DFT results

At the PBEsol level, KLiCd3O4 (Cm) shows a hole mass (harmonic mean over directions) of 0.706 m_e. According to r²SCAN+D3(BJ)-ATM, Hf₄N₂O₅ (I4cm) has a hole mass (harmonic mean over directions) of 1.754 m_e.